- beta-silicon nitride, Mg_Si center: DD-RSH-CAM (remark: further charges may be stable) zero-phonon line (ZPL) for electron capture at q = -1 4.65 eV, relaxation energy for electron capture in charge state -1 1.03 eV, mean energy of the phonons coupled to electron capture by a center of charge -1 92 meV, lower limit of the Huang-Rhys parameter for electron capture at q = -1 11.2, classical barrier for electron capture by multiphonon emission at a center of charge -1 3.18 eV, emission peak energy for radiative electron capture in charge state -1 3.62 eV
- Ge4Se9 (Pca2_1), V_Ge center, site 4a at 0.17 0.81 0.92: r2SCAN+rVV10 with HSE06 band edges (remark: further charges may be stable) ZPL position for hole capture by a center of charge -1 1.53 eV, lattice relaxation energy for hole capture by the -1 charge state 0.91 eV, mean energy of the phonons coupled to hole capture by a centre of charge -1 11 meV, lower bound to the Huang-Rhys S factor for hole capture at a centre in charge state -1 82.2, classical nonradiative hole-trapping barrier (defect charge -1 before capture) 0.11 eV, emission maximum assuming radiative hole capture by a center of charge -1 0.62 eV
- dolomite calcium magnesium carbonate, Co_Mg center: r2SCAN with HSE06 band edges ZPL position for hole capture by a center of charge -1 5.34 eV
- Cu2CdSiSeS3 (Cm), N on S's site, site 2a at 0.89 0 0.74: r2SCAN with HSE06 band edges (remark: further charges may be stable) zero-phonon line (ZPL) for electron capture at q = 0 1.39 eV, relaxation energy for electron capture in charge state 0 0.18 eV, mean energy of the phonons coupled to electron capture by a center of charge 0 46 meV, classical barrier for electron capture by multiphonon emission at a center of charge 0 2.05 eV, emission peak energy for radiative electron capture in charge state 0 1.21 eV, PL FWHM (300 K, electron capture, initial charge 0) 0.25 eV
- CdLi2SiS4 (Pmn2_1), V_S center, site 4b at 0.22 0.83 0.88: r2SCAN with HSE06 band edges (remark: further charges may be stable) zero-phonon line (ZPL) for electron capture at q = +1 2.20 eV, relaxation energy for electron capture in charge state +1 1.42 eV, mean energy of the phonons coupled to electron capture by a center of charge +1 28 meV, classical barrier for electron capture by multiphonon emission at a center of charge +1 0.11 eV, emission peak energy for radiative electron capture in charge state +1 0.78 eV, PL FWHM (300 K, electron capture, initial charge +1) 0.67 eV
- Ca3SiO (Pnma), O on Si's site: r2SCAN with HSE06 band edges (remark: further charges may be stable) ZPL position for hole capture by a center of charge 0 0.39 eV, lattice relaxation energy for hole capture by the 0 charge state 0.31 eV, mean energy of the phonons coupled to hole capture by a centre of charge 0 37 meV, lower bound to the Huang-Rhys S factor for hole capture at a centre in charge state 0 8.3, classical nonradiative hole-trapping barrier (defect charge 0 before capture) 0.01 eV
- cesium thiocyanate (Pnma), H_i center: r2SCAN+rVV10 with HSE06 band edges zero-phonon line (ZPL) for electron capture at q = +1 2.75 eV, relaxation energy for electron capture in charge state +1 1.37 eV, mean energy of the phonons coupled to electron capture by a center of charge +1 77 meV, classical barrier for electron capture by multiphonon emission at a center of charge +1 0.35 eV, emission peak energy for radiative electron capture in charge state +1 1.38 eV, PL FWHM (300 K, electron capture, initial charge +1) 0.80 eV
- SrSc2Se4O12 (P-1), V_O center, site 2i at 0.15 0.65 0.9: r2SCAN with HSE06 band edges (remark: further charges may be stable) zero-phonon line (ZPL) for electron capture at q = +1 3.14 eV, relaxation energy for electron capture in charge state +1 0.97 eV, mean energy of the phonons coupled to electron capture by a center of charge +1 77 meV, lower limit of the Huang-Rhys parameter for electron capture at q = +1 12.7, classical barrier for electron capture by multiphonon emission at a center of charge +1 1.20 eV, emission peak energy for radiative electron capture in charge state +1 2.17 eV
- 4H-tin disulfide, Al_Sn center: r2SCAN+rVV10 with HSE06 band edges zero-phonon line (ZPL) for electron capture at q = 0 1.40 eV, relaxation energy for electron capture in charge state 0 0.62 eV, mean energy of the phonons coupled to electron capture by a center of charge 0 31 meV, lower limit of the Huang-Rhys parameter for electron capture at q = 0 20.3, classical barrier for electron capture by multiphonon emission at a center of charge 0 0.24 eV, emission peak energy for radiative electron capture in charge state 0 0.78 eV
- alpha-lanthanum sulfide, Mg_La center, site 4c at 0.26 0.25 0.96: r2SCAN+rVV10 with HSE06 band edges zero-phonon line (ZPL) for electron capture at q = 0 0.97 eV, relaxation energy for electron capture in charge state 0 0.44 eV, mean energy of the phonons coupled to electron capture by a center of charge 0 27 meV, lower limit of the Huang-Rhys parameter for electron capture at q = 0 16.7, classical barrier for electron capture by multiphonon emission at a center of charge 0 0.16 eV, emission peak energy for radiative electron capture in charge state 0 0.53 eV
- Zn4SeS3 (P-43m), V_Se center: r2SCAN with HSE06 band edges ZPL position for hole capture by a center of charge +1 1.84 eV, lattice relaxation energy for hole capture by the +1 charge state 1.06 eV, mean energy of the phonons coupled to hole capture by a centre of charge +1 16 meV, lower bound to the Huang-Rhys S factor for hole capture at a centre in charge state +1 64.5, classical nonradiative hole-trapping barrier (defect charge +1 before capture) 0.14 eV, emission maximum assuming radiative hole capture by a center of charge +1 0.78 eV
- α-triphosphorus pentanitride (C2/c), Si_N center, site 8f at 0.14 0.36 0.9: r2SCAN with HSE06 band edges zero-phonon line (ZPL) for electron capture at q = 0 3.34 eV, relaxation energy for electron capture in charge state 0 0.94 eV, mean energy of the phonons coupled to electron capture by a center of charge 0 70 meV, lower limit of the Huang-Rhys parameter for electron capture at q = 0 13.5, classical barrier for electron capture by multiphonon emission at a center of charge 0 1.52 eV, emission peak energy for radiative electron capture in charge state 0 2.40 eV
- 1T-hafnium disulfide, vanadium dopant on a Hf site: r2SCAN+rVV10 with HSE06 band edges zero-phonon line (ZPL) for electron capture at q = 0 1.11 eV, relaxation energy for electron capture in charge state 0 0.40 eV, mean energy of the phonons coupled to electron capture by a center of charge 0 33 meV, lower limit of the Huang-Rhys parameter for electron capture at q = 0 11.9, classical barrier for electron capture by multiphonon emission at a center of charge 0 0.32 eV, emission peak energy for radiative electron capture in charge state 0 0.72 eV
- lead sesquioxide (P2_1/c), C_O center, site 4e at 0.06 0.07 0.36: r2SCAN with HSE06 band edges (remark: further charges may be stable) ZPL position for hole capture by a center of charge -1 1.17 eV, lattice relaxation energy for hole capture by the -1 charge state 0.41 eV, mean energy of the phonons coupled to hole capture by a centre of charge -1 54 meV, classical nonradiative hole-trapping barrier (defect charge -1 before capture) 0.35 eV, emission maximum assuming radiative hole capture by a center of charge -1 0.76 eV, photoluminescence linewidth at room temperature for recombination of a valence-band hole with the defect in charge state -1 0.40 eV
- Al3ScN4 (Cm), O_N center, site 2a at 0.56 0 0.25: r2SCAN with HSE06 band edges (remark: further charges may be stable) ZPL position for hole capture by a center of charge 0 3.91 eV, lattice relaxation energy for hole capture by the 0 charge state 0.78 eV, mean energy of the phonons coupled to hole capture by a centre of charge 0 73 meV, lower bound to the Huang-Rhys S factor for hole capture at a centre in charge state 0 10.7, classical nonradiative hole-trapping barrier (defect charge 0 before capture) 3.15 eV, emission maximum assuming radiative hole capture by a center of charge 0 3.13 eV
- barium tungstate-II, Nb_W center, site 4e at 0.01 0.16 0.42: r2SCAN with HSE06 band edges (remark: further charges may be stable) zero-phonon line (ZPL) for electron capture at q = 0 3.81 eV, relaxation energy for electron capture in charge state 0 1.47 eV, mean energy of the phonons coupled to electron capture by a center of charge 0 58 meV, lower limit of the Huang-Rhys parameter for electron capture at q = 0 25.2, classical barrier for electron capture by multiphonon emission at a center of charge 0 0.93 eV, emission peak energy for radiative electron capture in charge state 0 2.34 eV
- rubidium cadmium chloride (Pnma), Rb_Cd center: r2SCAN+rVV10 with HSE06 band edges (remark: further charges may be stable) zero-phonon line (ZPL) for electron capture at q = 0 3.33 eV, relaxation energy for electron capture in charge state 0 1.64 eV, mean energy of the phonons coupled to electron capture by a center of charge 0 27 meV, lower limit of the Huang-Rhys parameter for electron capture at q = 0 61.6, classical barrier for electron capture by multiphonon emission at a center of charge 0 0.44 eV, emission peak energy for radiative electron capture in charge state 0 1.69 eV
- Bi2BaO4 (C2/m), Bi_i center: r2SCAN+rVV10 with HSE06 band edges (remark: further charges may be stable) zero-phonon line (ZPL) for electron capture at q = +2 1.94 eV, relaxation energy for electron capture in charge state +2 0.68 eV, mean energy of the phonons coupled to electron capture by a center of charge +2 46 meV, lower limit of the Huang-Rhys parameter for electron capture at q = +2 14.9, classical barrier for electron capture by multiphonon emission at a center of charge +2 0.59 eV, emission peak energy for radiative electron capture in charge state +2 1.26 eV
- YP5 (P21/m), C on P's site, site 4f at 0.38 0.59 0.05: r2SCAN with HSE06 band edges ZPL position for hole capture by a center of charge -1 0.39 eV, lattice relaxation energy for hole capture by the -1 charge state 0.24 eV, mean energy of the phonons coupled to hole capture by a centre of charge -1 27 meV, lower bound to the Huang-Rhys S factor for hole capture at a centre in charge state -1 9.1, classical nonradiative hole-trapping barrier (defect charge -1 before capture) 0.02 eV
- Zn4P6N12S (I-43m), H_i center: r2SCAN with HSE06 band edges ZPL position for hole capture by a center of charge -1 3.31 eV, lattice relaxation energy for hole capture by the -1 charge state 1.82 eV, emission maximum assuming radiative hole capture by a center of charge -1 1.49 eV, photoluminescence linewidth at room temperature for recombination of a valence-band hole with the defect in charge state -1 0.87 eV
- As2SO6 (P21212), Ge on As's site: r2SCAN+rVV10 with HSE06 band edges zero-phonon line (ZPL) for electron capture at q = 0 3.99 eV, relaxation energy for electron capture in charge state 0 1.52 eV, mean energy of the phonons coupled to electron capture by a center of charge 0 70 meV, classical barrier for electron capture by multiphonon emission at a center of charge 0 1.00 eV, emission peak energy for radiative electron capture in charge state 0 2.47 eV, PL FWHM (300 K, electron capture, initial charge 0) 0.82 eV
- K2GeAs2 (Ibam), Ge vacancy: r2SCAN+rVV10 with HSE06 band edges zero-phonon line (ZPL) for electron capture at q = +1 1.23 eV, relaxation energy for electron capture in charge state +1 0.43 eV, mean energy of the phonons coupled to electron capture by a center of charge +1 18 meV, lower limit of the Huang-Rhys parameter for electron capture at q = +1 23.6, classical barrier for electron capture by multiphonon emission at a center of charge +1 0.37 eV, emission peak energy for radiative electron capture in charge state +1 0.80 eV
- Cd2MgS3 (Imm2), Cd_S center, site 2b at 0 0.5 0.27: r2SCAN with HSE06 band edges zero-phonon line (ZPL) for electron capture at q = +3 2.52 eV, relaxation energy for electron capture in charge state +3 0.65 eV, mean energy of the phonons coupled to electron capture by a center of charge +3 25 meV, lower limit of the Huang-Rhys parameter for electron capture at q = +3 26.4, classical barrier for electron capture by multiphonon emission at a center of charge +3 1.33 eV, emission peak energy for radiative electron capture in charge state +3 1.86 eV
- gallium(III) telluride (Cc), Sm_Ga center, site 4a at 0 0.09 0: r2SCAN+rVV10 with HSE06 band edges ZPL position for hole capture by a center of charge -2 0.86 eV, lattice relaxation energy for hole capture by the -2 charge state 0.38 eV, mean energy of the phonons coupled to hole capture by a centre of charge -2 12 meV, lower bound to the Huang-Rhys S factor for hole capture at a centre in charge state -2 32.9, classical nonradiative hole-trapping barrier (defect charge -2 before capture) 0.14 eV, emission maximum assuming radiative hole capture by a center of charge -2 0.47 eV
- Cu3PSe2S2 (Pmn2_1), Cu_i center: r2SCAN with HSE06 band edges ZPL position for hole capture by a center of charge 0 0.86 eV, lattice relaxation energy for hole capture by the 0 charge state 0.27 eV, emission maximum assuming radiative hole capture by a center of charge 0 0.59 eV, photoluminescence linewidth at room temperature for recombination of a valence-band hole with the defect in charge state 0 0.28 eV
- NbAg3Se2S2 (Cmm2), Ag_Nb center: r2SCAN+rVV10 with HSE06 band edges (remark: further charges may be stable) zero-phonon line (ZPL) for electron capture at q = 0 1.32 eV, relaxation energy for electron capture in charge state 0 0.08 eV, emission peak energy for radiative electron capture in charge state 0 1.24 eV, PL FWHM (300 K, electron capture, initial charge 0) 0.15 eV
- arsenic pentoxide (P4_12_12), C_O center, site 8b at 0.02 0.76 0.67: r2SCAN with HSE06 band edges (remark: further charges may be stable) ZPL position for hole capture by a center of charge -2 2.87 eV, lattice relaxation energy for hole capture by the -2 charge state 0.78 eV, mean energy of the phonons coupled to hole capture by a centre of charge -2 65 meV, lower bound to the Huang-Rhys S factor for hole capture at a centre in charge state -2 12.1, classical nonradiative hole-trapping barrier (defect charge -2 before capture) 1.39 eV, emission maximum assuming radiative hole capture by a center of charge -2 2.09 eV
- GaAl3O6 (R-3), Mg on Ga's site: r2SCAN with HSE06 band edges (remark: further charges may be stable) zero-phonon line (ZPL) for electron capture at q = 0 5.32 eV, relaxation energy for electron capture in charge state 0 1.42 eV, mean energy of the phonons coupled to electron capture by a center of charge 0 73 meV, lower limit of the Huang-Rhys parameter for electron capture at q = 0 19.3, classical barrier for electron capture by multiphonon emission at a center of charge 0 2.69 eV, emission peak energy for radiative electron capture in charge state 0 3.90 eV
- Li8Ta2O9 (P-1), interstitial O: r2SCAN with HSE06 band edges zero-phonon line (ZPL) for electron capture at q = -1 3.00 eV, relaxation energy for electron capture in charge state -1 1.58 eV, mean energy of the phonons coupled to electron capture by a center of charge -1 65 meV, lower limit of the Huang-Rhys parameter for electron capture at q = -1 24.4, classical barrier for electron capture by multiphonon emission at a center of charge -1 0.32 eV, emission peak energy for radiative electron capture in charge state -1 1.43 eV
- clinopyroxene ZnSiO3 (C2/c), F on O's site, site 8f at 0.12 0.26 0.13: r2SCAN with HSE06 band edges ZPL position for hole capture by a center of charge 0 4.49 eV, lattice relaxation energy for hole capture by the 0 charge state 1.45 eV, mean energy of the phonons coupled to hole capture by a centre of charge 0 58 meV, lower bound to the Huang-Rhys S factor for hole capture at a centre in charge state 0 25.2, classical nonradiative hole-trapping barrier (defect charge 0 before capture) 1.58 eV, emission maximum assuming radiative hole capture by a center of charge 0 3.03 eV
- 21R-silicon carbide, Ni_Si center, site 3a at 0 0 0.24: r2SCAN with HSE06 band edges ZPL position for hole capture by a center of charge -1 1.48 eV, lattice relaxation energy for hole capture by the -1 charge state 0.25 eV, mean energy of the phonons coupled to hole capture by a centre of charge -1 88 meV, lower bound to the Huang-Rhys S factor for hole capture at a centre in charge state -1 2.8, classical nonradiative hole-trapping barrier (defect charge -1 before capture) 1.53 eV, emission maximum assuming radiative hole capture by a center of charge -1 1.23 eV
- chernovite-(Y) (yttrium arsenate), Y_As center: r2SCAN with HSE06 band edges zero-phonon line (ZPL) for electron capture at q = -1 3.33 eV, relaxation energy for electron capture in charge state -1 1.12 eV, mean energy of the phonons coupled to electron capture by a center of charge -1 46 meV, lower limit of the Huang-Rhys parameter for electron capture at q = -1 24.4, classical barrier for electron capture by multiphonon emission at a center of charge -1 1.09 eV, emission peak energy for radiative electron capture in charge state -1 2.21 eV